Compound & Space group & Theory & Result \\
\hline
monoclinic AlGa$_2$BSb$_3$As & #6 & r2SCAN & volume of the unit cell 196.2 Å³; number of formula units Z 1 \\
orthorhombic CuAl & #63 & r2SCAN & volume of the unit cell (Z = 4) 106.3 Å³ \\
triclinic C$_7$H$_{10}$O$_5$ & #1 & rVV10 & volume of the unit cell 183.5 Å³; number of formula units Z 1 \\
orthorhombic Fe$_3$IrPd$_2$ & #65 & r2SCAN & volume of the unit cell 163.6 Å³; number of atoms in the cell 12; volume per atom 13.63 Å³ \\
orthorhombic silicon disulfide & - & PBEsol+D3 & volume of the unit cell (Z = 4) 266.9 Å³ \\
tetragonal ScZnTlC$_2$ & #115 & rev-vdW-DF2 & volume of the unit cell (Z = 1) 84.60 Å³ \\
monoclinic thorium silicate & #14 & r2SCAN & volume of the unit cell (Z = 4) 298.6 Å³ \\
cubic Nb$_3$Ir & #223 & PBE & volume of the unit cell (8 atoms) 137.7 Å³; volume per atom 17.21 Å³ \\
rhombohedral WSTe & #160 & PBE+D3(BJ) & volume of the unit cell (hexagonal axes, Z = 3) 183.1 Å³ \\
tetragonal La$_2$Pd$_2$Cd & #127 & MACE-MPA-0 (machine-learned potential) & volume of the unit cell (10 atoms) 252.6 Å³; volume per atom 25.26 Å³ \\
trigonal Rb$_3$Ag$_2$NpBr$_9$ & #164 & r2SCAN+U & volume of the unit cell (Z = 1) 532.8 Å³ \\
orthorhombic KTlAgTaSe$_4$ & #23 & r2SCAN & volume of the unit cell (16 atoms) 445.8 Å³; volume per atom 27.87 Å³ \\